First-principles data

Calculations on ZrTi2Al3 (space group Cmmm) with r2SCAN (remark: metallic, and in good metals electrons carry most of the heat) yield a K/G of 1.53, a longitudinal wave speed cL of 6.98 km s⁻¹, a sound velocity vT (shear mode) of 4.12 km s⁻¹, an average acoustic velocity of 4.57 km s⁻¹, a Debye temperature of 526 K and a minimum lattice contribution to the thermal conductivity of 1.3 W/mK.